formula & space group & method & remark & energy of mixing from BaAlGeH and BaAlSiH in the P3m1 structure [meV/atom] \\
\hline
Ba$_3$Al$_3$SiGe$_2$H$_3$ & R3 & PBE+D3(BJ) & doubtful: it includes the strain energy of another functional's geometry & -0.100 \\